Computed values

## Ta2NbW3Al2 in C2
PET-OMAD-S (machine-learned potential) results
isotropic shear modulus μ (Hill approximation): 90.51 GPa
Hill-averaged Young's modulus: 236.1 GPa
largest normal-mode wavenumber at the simulation cell's Brillouin-zone center: 314.2 cm⁻¹
mixing enthalpy with respect to R32 Ta3W3Al2 and R32 Nb3W3Al2: -0.519 meV atom⁻¹
VRH Poisson's ratio: 0.304
speed of sound (longitudinal, polycrystalline): 4.845 km/s

## MnRh2Sb in I4/mmm, (100) surface, 6.1 Å film
DFT-HSE06 results
magnetic moment per atom: 1.12 μB per atom

## SrZrSeO6 in P312
OFR2 results
ΔH_f: -2.15 eV atom⁻¹

## Ti2TaW2N5 in P3m1
r2SCAN+SOC results
N(E) within ~0.2 eV of E_F: 0.411 states/eV per atom

## LaLiO2 in R-3m
DFT-PBEsol results
softest optical mode frequency at q = 0 (negative if unstable): 162.3 cm⁻¹
average high-frequency dielectric constant: 3.604
directionally averaged long-wavelength refractive index: 1.899
n_e − n_o: -0.280

## Na4OI2 in I4/mmm, (001) surface, ending in I over Na, from the bulk band edges
DFT-HSE06 results
VBM depth below vacuum: 5.48 eV

## Sc3O3(PO4) in R3m
DFT-r2SCAN results
convex hull distance ΔE_hull: 79 meV atom⁻¹
cohesive energy: 6.61 eV atom⁻¹
density ρ: 3.20 g/cm³

## BiSb4S8 in F-43m
r2SCAN+rVV10 results
degree of current spin polarization (negative when minority-spin dominated): 0.00 %
v_F (rms): 1.21 10⁵ m/s
lowest plasma frequency ω_p along any direction: 1.08 eV
ρ × λ: 55.3 10⁻¹⁶ Ω m²
product of bulk resistivity and mean free path along the most favourable axis: 55.3 10⁻¹⁶ Ω m²
product of bulk resistivity and mean free path along the least favourable axis: 55.3 10⁻¹⁶ Ω m²

## C14H16N2O8Zn in P-1, n-type conduction
r2SCAN+SOC results
absolute Seebeck coefficient S(T = 300 K) at doping level N = 1e+18 cm⁻³: -626 uV/K
absolute Seebeck coefficient S(T = 300 K) at doping level N = 1e+19 cm⁻³: -428 uV/K
absolute Seebeck coefficient S(T = 300 K) at doping level N = 1e+20 cm⁻³: -230 uV/K
absolute Seebeck coefficient S(T = 300 K) at doping level N = 1e+21 cm⁻³: -50 uV/K

## ordered CuIn1.5Ga4.5 in Immm
DFT-r2SCAN results
L*: 93
CIELAB red-green coordinate a*: 0.00
color parameter b*: 0.00
metric chroma C*_ab: 0.00

## Mg3Sc2O6 in R3m
DFT-r2SCAN results
remark: without LO-TO splitting
highest-frequency Γ mode without LO–TO splitting: 702 cm⁻¹

## Cr3Fe5 in Cmmm
PBEsol+DMFT results
long-time d-shell moment in the paramagnet (maximum over sites): 0.544 Bohr magnetons
max. instantaneous d moment: 2.004 Bohr magnetons
mass enhancement m*/m: 1.669

## ScNi4Rh in F-43m
r2SCAN+SOC results
spin-only magnetisation: 0.40 T

## Zr5Ru in C2/m
DFT-r2SCAN results
mean atoms-in-molecules (AIM) charge on Zr: 0.41 e
mean atoms-in-molecules (AIM) charge on Ru: -2.04 e

## BaMnSnSe4 in Fdd2
DFT-HSE06 results
calculated band-gap energy: 2.61 eV

## BaGa2SiS6 in P1, at 600 K
DFT-r2SCAN results
κ_L along a: 0.58 W m-1 K-1
κ_L,b: 0.62 W m-1 K-1
phonon thermal conductivity parallel to c: 0.59 W m-1 K-1

## W on AlGaN2(0001)
DFT-r2SCAN results
interfacial energy: 2.06 J m⁻²

## SrTiAs2O8 in C2/c
DFT-PBEsol results
conduction-band effective mass: 1.35 mₑ

## Zn2GaPN4 in I-4, Zn vacancy (VZn), site 2c at 0 0.5 0.25, in equilibrium with the phases into which the crystal would decompose
r2SCAN with HSE06 band edges results
remark: further charges may be stable
formation energy in the +2 charge state with the Fermi level at the valence band maximum: 5.51 eV
formation energy in the -1 charge state with the Fermi level at the valence band maximum: 5.77 eV
formation energy in the -2 charge state with the Fermi level at the valence band maximum: 7.20 eV

## WOCl4 in I4
B3LYP results
remark: it relaxed far from the starting structure
ΔH_f: -1.32 eV atom⁻¹
experiment: formation enthalpy = -671 kJ/mol (298 K)

## Sc6Co3AsP2 in C2
DFT-r2SCAN results
atomic volume: 16.7 Å^3/atom

## Y2Rh2Ga in Immm
DFT-r2SCAN results
ratio of absorption cross-section to particle volume for a small sphere suspended in water at wavelengths of 400 to 700 nm: 15 μm²/μm³
ratio of absorption cross-section to particle volume for a small sphere suspended in water at wavelengths of 700 to 1350 nm: 6.1 μm²/μm³

## Y3InN2 in P6_3/mmc
DFT-r2SCAN results
ΔH_f: -1.47 eV atom⁻¹

## CeOs4B4 in P4_2/n, at 300 K
DFT-r2SCAN results
lattice thermal conductivity (k_L): 16 W m-1 K-1
isotopically pure κ_ph: 17 W m-1 K-1
lattice thermal conductivity at a crystallite size of 100 nm: 8.7 W m-1 K-1
lattice contribution to the thermal diffusivity: 6.4 mm²/s
C_V per unit volume: 2.55 MJ/(m³ K)
heat-capacity-weighted anharmonic linewidth-to-frequency ratio in percent: 0.72

## K4TlF5 in I4/m
DFT-r2SCAN results
ΔH_f: -2.71 eV atom⁻¹

## Hf3Rh2In3 in P-62m
PBEsol+SOC results
ħω_ph at 50% of cumulative ρ(77 K): 11 meV

## monoclinic NbSb2(20-1)/hexagonal MoSe2(0001) interface
r2SCAN+rVV10 results
minimum distance across the interface d_min: 3.43 Å
interface dipole (ID): 0.02 eV

## a-Al2O3–GaPb interface
r2SCAN with HSE06 band edges results
remark: a learned potential made the glass; doubtful
Φ_Bp: 4.25 eV

## YMg2Au2 in P2_1/m
DFT-r2SCAN results
ratio of absorption cross-section to particle volume for a small sphere suspended in water at wavelengths of 400 to 700 nm: 24 μm²/μm³
ratio of absorption cross-section to particle volume for a small sphere suspended in water at wavelengths of 700 to 1350 nm: 4.9 μm²/μm³

## RbLiFe2Br8 in C2/m
r2SCAN+U+rVV10 results
calculated direct band gap: 2.14 eV

## Hf4BO3 in Pm-3m
DFT-PBEsol results
VRH Poisson's ratio: 0.311
speed of sound (longitudinal, polycrystalline): 5.027 km/s
v_t (polycrystal): 2.633 km/s
Debye characteristic temperature from elastic data: 384.5 K

## Cu2HgO4 in I4_1/a
HSE06+SOC results
undoped conductivity σ along lattice vector a divided by scattering time τ at 900 K: 0.00092 ×10¹⁸ per Ω m s
relaxation-time-normalized electrical conductivity of the undoped crystal parallel to the c axis at 900 K: 0.00044 ×10¹⁸ per Ω m s